First-principles data

## orthorhombic Cs$_2$ZnGe$_3$Se$_8$ [#19]
revTPSS results
volume of the conventional unit cell: 1821 Å³
number of formula units Z: 4
volume per atom: 32.52 Å³